First-principles data

Y4NiRh3 in No. 47 / r2SCAN / total magnetic moment per formula unit: 0.00 μB
YZr3N4 in No. 166 / r2SCAN / total magnetic moment per formula unit: 0.00 μB
Sr4MgIn3 in No. 229 / r2SCAN / total magnetic moment per formula unit: 0.00 μB
ZnBe3ReN5 in No. 9 / r2SCAN / total magnetic moment per formula unit: 0.00 μB
AlTe in No. 194 / HSE06+D3 / total magnetic moment per formula unit: 0.00 μB
NaLiCrCl6 in No. 149 / r2SCAN+U / total magnetic moment per formula unit: 2.00 μB
TeSe2 in No. 164 / rev-vdW-DF2 / total magnetic moment per formula unit: 0.00 μB
Sc5SbSe5 in C2/m / r2SCAN / total magnetic moment per formula unit: 0.00 μB